Computed values

With isotropic Eliashberg theory in r²SCAN, we obtain for YTh3C2As2 in R-3m a Tc (iso. Eliashberg, r2SCAN) of 0.6 K.